First-principles data

Compound; Space group; Theory; Absorption cross section per particle volume (C_abs/V) for a small sphere immersed in water, 400 to 700 nm [μm²/μm³]; Absorption cross section per particle volume (C_abs/V) for a small sphere immersed in water, 700 to 1350 nm [μm²/μm³]
La2Pd3AgSn4; P-4m2; DFT (r2SCAN); 22; 7.6